Compound; Symmetry; System; Theory; Result
beta-trisilicon tetranitride; -; C–C complex (C_Si–C_N); DFT-r2SCAN; "metastable trap level Et − Ev (−1/−2) 4.17 eV; metastable trap level Et − Ev (−2/−3) 3.96 eV"
trigonal magnesium lanthanum copper phosphide (MgLaCuP2); #156; -2.4% isotropic strain within the (11-20) plane; DFT-r2SCAN; "softest optical mode frequency at q = 0 (negative if unstable) 90.08 cm^-1; ⟨ε∞⟩ 12.19; long-wavelength refractive index n∞ averaged over polarisation directions 3.492"